Computed values

With derived from DFT (r2SCAN), we obtain for Be<sub>2</sub>O(NO<sub>3</sub>)<sub>2</sub> (space group Pa-3) a r²SCAN bandgap before the G₀W₀ correction of 1.98 eV.
Calculations on AgHgF<sub>2</sub> (silver mercury fluoride) (space group I4/mmm) with derived from DFT (r2SCAN) yield a r²SCAN bandgap before the G₀W₀ correction of 0.39 eV.
With derived from DFT (r2SCAN), we obtain for Li4CrSi5N10 (space group Cm) a r²SCAN bandgap before the G₀W₀ correction of 1.53 eV.
With derived from DFT (r2SCAN), we obtain for Li<sub>2</sub>S<sub>2</sub>O<sub>7</sub> (space group Pnma) a r²SCAN bandgap before the G₀W₀ correction of 6.57 eV.